DFT results

With PET-OMat-S (machine-learned potential), we obtain for cubic intermetallic Ta3Al (Pm-3n) a volume of the conventional unit cell (Z = 2) of 140.9 Å³ and a volume per atom of 17.61 Å³.

With DFT-LDA, we obtain for cubic perovskite BaTiO3 a cell volume of 61.51 Å³, a number of formula units Z of 1 and a volume per atom of 12.30 Å³.

Calculations on CsCl-type ScRh with rev-vdW-DF2 yield a volume of the unit cell (Z = 1) of 32.90 Å³.

With revPBE+U, we obtain for rhombohedral copper aluminum oxide CuAlO2 (R3m) a conventional cell volume (hexagonal axes, 12 atoms) of 143.9 Å³.

Calculations on tetragonal intermetallic MnFeAl4 (P4/mmm) with r2SCAN meta-GGA yield a unit-cell volume (6 atoms) of 79.98 Å³.

With r2SCAN meta-GGA, we obtain for monoclinic bismuth ruthenium oxide BiRuO4 (Pc) a conventional cell volume (12 atoms) of 151.6 Å³ and a volume per atom of 12.63 Å³.

With DFT-LDA, we obtain for rhombohedral B7NAs6 (R3) a unit cell volume (hexagonal axes) of 500.4 Å³ and a number of formula units Z of 3.

With SevenNet-l3i5 (machine-learned potential), we obtain for orthorhombic AsTaO4 (Cmmm) a volume of the unit cell of 150.2 Å³ and a number of formula units Z of 2.

With r2SCAN+U, we obtain for Mn2FeO6 (P2) a unit cell volume (18 atoms) of 179.5 Å³.

With r2SCAN meta-GGA, we obtain for monoclinic copper rhodium selenide CuRhSe4 (P2/m) a conventional cell volume (6 atoms) of 124.0 Å³.

Calculations on NbZnGa2 (I4/mmm) with r2SCAN meta-GGA yield a conventional cell volume (Z = 2) of 124.5 Å³ and a volume per atom of 15.56 Å³.

Calculations on calcite-type GaBO3 with r2SCAN meta-GGA yield a volume of the conventional unit cell (hexagonal axes) of 257.1 Å³, a number of formula units Z of 6 and a volume per atom of 8.570 Å³.

With PET-MAD-S 1.6 (machine-learned potential), we obtain for orthorhombic tantalum tungsten boride TaWB (Cmcm) a cell volume of 154.2 Å³ and a number of atoms in the cell of 12.

With SevenNet-l3i5 (machine-learned potential), we obtain for Ni3AgCu4 (Pmm2) a unit cell volume of 96.91 Å³ and a number of formula units Z of 1.

With HISS, we obtain for Zr2CrHf2Mn (Cmcm) (remark: doubtful: it relaxed to a cell whose proportions differ from the given one's by over 8%) a unit cell volume (24 atoms) of 459.1 Å³.

With rev-vdW-DF2, we obtain for trigonal titanium tin sulfide TiSn2S6 (P-31m) a cell volume V (9 atoms) of 196.8 Å³ and a volume per atom of 21.87 Å³.

Calculations on tetragonal hafnium silver germanide HfAgGe2 (P4/nmm) with r2SCAN meta-GGA yield a cell volume of 141.8 Å³ and a number of atoms in the cell of 8.

With DFT-LDA, we obtain for tetragonal barium iridium gold nitride Ba2IrAuN (P4/mmm) a volume of the conventional unit cell of 115.3 Å³ and a number of formula units Z of 1.

Calculations on monoclinic AgVO(AsO4) (P2_1/c) with r2SCAN+U yield a cell volume V (32 atoms) of 389.8 Å³.

With HSE12, we obtain for hexagonal calcium zinc telluride Ca2ZnTe3 (P6_322) a unit cell volume of 359.2 Å³ and a number of atoms in the cell of 12.

Calculations on monoclinic intermetallic Ta4Co3Ir3Al6 (C2) with r2SCAN meta-GGA yield a unit-cell volume (Z = 2) of 466.9 Å³.

Calculations on hexagonal intermetallic YZr3 (P6_3/mmc) with optB88-vdW yield a unit-cell volume of 198.6 Å³ and a number of formula units Z of 2.

Calculations on trigonal ordered MoSe1.5Te0.5 (P3m1) with PBE+D3(BJ) yield a unit cell volume of 249.1 Å³ and a number of atoms in the cell of 12.

With PET-OMat-S (machine-learned potential), we obtain for monoclinic barium calcium manganese arsenide BaCaMn4As4 (Pm) a cell volume V of 203.2 Å³ and a number of formula units Z of 1.

Calculations on orthorhombic tantalum fluoride TaF4 (Fmmm) with rVV10 (remark: doubtful: it relaxed to a cell whose proportions differ from the given one's by over 8%) yield a unit cell volume of 265.6 Å³ and a number of formula units Z of 4.

Calculations on A15 Zr3Au with SevenNet-0 (machine-learned potential) yield a conventional cell volume of 169.3 Å³ and a number of atoms in the cell of 8.

With PET-MAD-S 1.6 (machine-learned potential), we obtain for tetragonal intermetallic Ba2LaRh (P4/nmm) a volume of the unit cell of 335.0 Å³ and a number of formula units Z of 2.

Calculations on monoclinic barium rhodium silicide BaRh2Si2 (P2_1/c) with r2SCAN meta-GGA yield a conventional cell volume (Z = 4) of 408.8 Å³ and a volume per atom of 20.44 Å³.

Calculations on Ca4Sc6O13 (I-43m) with TM yield a cell volume V of 833.3 Å³ and a number of formula units Z of 2.

Calculations on hexagonal europium indium arsenide EuIn2As2 (P6_3/mmc) with MACE-MPA-0 (machine-learned potential) yield a cell volume of 285.9 Å³, a number of atoms in the cell of 10 and a volume per atom of 28.59 Å³.

With HSE06 hybrid DFT, we obtain for tetragonal strontium iron rhodium phosphide SrFeRhP2 (I-4m2) a unit cell volume of 172.5 Å³ and a number of atoms in the cell of 10.

With PET-OMat-S (machine-learned potential), we obtain for orthorhombic intermetallic NiPt2 (Cmmm) a unit cell volume of 169.8 Å³ and a number of atoms in the cell of 12.